Calculated properties

Within PBEsol, In4Al2P5Sb (Pm) is found to have a volume of the unit cell of 298.9 Å³, a number of formula units Z of 1 and a volume per atom of 24.91 Å³.

Within PBEsol+D3, zinc-blende BP is found to have a conventional cell volume of 93.46 Å³, a number of atoms in the cell of 8 and a volume per atom of 11.68 Å³.